DFT results

1. AlCu4 (P213, No. 198), (001) in-plane biaxial strain of +3%, no out-of-plane cell relaxation: r2SCAN average nearest-neighbor distance ⟨d_NN⟩ 2.490 Å, minimum first-shell distance around Al 2.405 Å, longest Al–neighbour distance in the first coordination sphere 2.726 Å
2. Ga2InLuN4 (P3m1, No. 156), lattice fixed to that of ScInGa2N4: r2SCAN average nearest-neighbor distance ⟨d_NN⟩ 1.996 Å, mean distance d_avg of the 4 nearest atoms from the Lu site 2.123 Å